Computed values

Within r2SCAN+rVV10, a neutral Te monovacancy in SnAuTe (space group No. 198) (Te-rich) is found to have a formation energy E_f of 1.5 eV. A neutral C monovacancy (site 2 of 2) in Nb₂TaSc₃C₆ (space group No. 12) (36-atom cell, from the pure elements) was studied in PET-OMat-S (machine-learned potential), where its formation energy E_f equals 0.5 eV. A neutral Cu-on-Al antisite (next to 4 Al and 8 Cu) in Cu7GaAl4 (space group P-1) (24-atom cell, from the pure elements) was studied in r2SCAN+D3(BJ)-ATM (remark: doubtful), where its formation energy E_f equals 0.1 eV. Within DFT (PBEsol), a neutral S monovacancy (site 1 of 6) in Cd₂MgS₃ (space group No. 8) (36-atom cell, from the pure elements) is found to have a formation energy E_f of 3.6 eV. A neutral Mg vacancy in SrMg2Au (space group Cmcm) (Mg-rich) was studied in DFT (r2SCAN), where its formation energy E_f equals 1.2 eV. A neutral S monovacancy in Na₃AsS₃ (space group No. 198) (S-rich) was studied in DFT (r2SCAN), where its formation energy E_f equals 2.3 eV. Within DFT (r2SCAN), a neutral Ge monovacancy in AlLaGe (space group No. 109) (Ge-rich) (remark: ends as Al on Ge's site beside a vacancy of Al) is found to have a formation energy E_f of 1.8 eV. A neutral Al vacancy (site 2 of 2) in Ga6Al2P5Sb3 (space group R3m) (48-atom cell, from the pure elements) was studied in optB88-vdW (remark: doubtful: it includes the strain energy of another functional's geometry), where its formation energy E_f equals 1.3 eV.